First-principles data

r2SCAN with HSE06 band edges run on tetragonal scheelite bismuth vanadate, Bi_i finished: E_ZPL (hole capture, initial charge +2) = 2.54 eV, relaxation energy for hole capture in charge state +2 = 0.80 eV, mean energy of the phonons coupled to hole capture by a centre of charge +2 = 75 meV, lower bound on the HR factor for hole capture at charge +2 = 10.6, classical energy barrier for hole capture by multiphonon emission at charge +2 = 0.95 eV, E_em (radiative h⁺ capture, initial charge +2) = 1.74 eV
r2SCAN+rVV10 with HSE06 band edges run on PrOBr (praseodymium oxybromide) (P4/nmm), v_Br finished: E_ZPL (hole capture, initial charge 0) = 4.10 eV, relaxation energy for hole capture in charge state 0 = 0.77 eV, mean energy of the phonons coupled to hole capture by a centre of charge 0 = 36 meV, lower bound on the HR factor for hole capture at charge 0 = 21.4, classical energy barrier for hole capture by multiphonon emission at charge 0 = 3.58 eV, E_em (radiative h⁺ capture, initial charge 0) = 3.33 eV